DFT results

I4/mmm Ca4P2O(101) on I4/m Ba2CaWO6(110) by r2SCAN+rVV10 => work of separation 1.42 J/m², shortest distance across 2.32 Å, interface dipole -0.0509 eV